{"formula": "monoclinic AlBN₂", "sg": "Pm", "case": "uniaxial ε_[100] = +2%, ε_⊥ = 0", "xc": "DFT-LDA", "applied uniaxial stress (σ > 0 for tension) [GPa]": 4.309}